{"compound": "ZrTe₃", "space_group": "P4/mmm", "method": "r²SCAN", "B_0 [GPa]": 65}